{"compound": "WGe2", "space_group": "I4/mmm", "system": "neutral H interstitial, 48-atom cell", "method": "DFT-r2SCAN", "DOS within ~0.4 eV of EF [states/eV per atom]": 0.218}
{"compound": "rock salt RbCl", "experiment": "shear modulus = 7.8 GPa, Young's modulus = 21 GPa (cubic, polycrystal, 293 K), C11 = 36.1 GPa (cubic, 298 K), C12 = 6.2 GPa (rock salt, single crystal), C44 = 4.7 GPa (rock salt, single crystal)", "method": "DFT-PBE", "Hill shear modulus [GPa]": 7.67, "VRH Young's modulus [GPa]": 19.51, "second-order elastic constant C11 [GPa]": 31.80, "second-order elastic constant C12 [GPa]": 5.42, "second-order elastic constant C44 [GPa]": 5.25, "maximum zone-centre phonon frequency ω_max of the modelled cell [cm-1]": 116.0}
{"compound": "Sr2RuH4", "space_group": "Cmcm", "method": "r2SCANh", "magnetic moment [μB/atom]": 0.00}
{"compound": "GeCl2", "space_group": "Pnnm", "method": "rev-vdW-DF2", "volume per atom [Å³/atom]": 25.6}